Simulation summary

PBEsol gives Al₃Ge₂La₂LuNi in Amm2, #38 a cell volume (18 atoms) of 365.0 Å³.

SevenNet-0 (machine-learned potential) predicts that GeIrTi in P6̄m2, #187 has a cell volume (Z = 1) of 45.47 Å³ and a volume per atom of 15.16 Å³.

r2SCAN predicts that Ga₂InLa₂ in Cmmm, #65 has a cell volume (Z = 2) of 265.2 Å³.

LDA predicts that silicon in P4₃2₁2, #96 has a cell volume (12 atoms) of 210.4 Å³ and a volume per atom of 17.53 Å³.

PBE gives SrPt5 in P6/mmm a cell volume (Z = 1) of 114.6 Å³.

r²SCAN+rVV10 gives Na2Al2O(BO3)2 in P-3 a cell volume (13 atoms) of 175.5 Å³.

r2SCAN predicts that Al₃Mn in I4/mmm, #139 has a cell volume (Z = 2) of 115.0 Å³.

PBE gives TiPdAl in Cmcm a cell volume (24 atoms) of 381.4 Å³ and a volume per atom of 15.89 Å³.

PBE gives Ag₂CoCu in R3m, #160 a cell volume (hexagonal axes, Z = 3) of 177.6 Å³ and a volume per atom of 14.80 Å³.

r2SCAN predicts that Al₂Fe₃Ga in P4/mmm, #123 has a cell volume of 76.80 Å³ and a number of atoms in the cell of 6.

r2SCAN predicts that AgAl₅CuIr in P3m1, #156 has a cell volume (8 atoms) of 124.4 Å³.

r2SCAN gives NiCu5 in Amm2 a cell volume of 135.0 Å³, a number of atoms in the cell of 12 and a volume per atom of 11.25 Å³.